Computed values

r2SCAN+SOC gives valence-band holes in CuS2SrTeY in #63 (remark: The undoped crystal's own electrons and holes change the coefficient by 10 μV/K or more up to 10¹⁸ per cm³ at 900 K, and the second set's often at heavier doping and lower temperature too. Those values hang on the gap, and on giving electrons and holes the same relaxation time. r2SCAN usually makes a gap too narrow. HSE06 gives these bands a gap of 1.42 eV) a maximum PF/τ at 300 K of 9.8 ×10¹⁰ W/(m K² s), a maximum PF/τ at 600 K of 18 ×10¹⁰ W/(m K² s) and a maximum PF/τ at 900 K of 25 ×10¹⁰ W/(m K² s).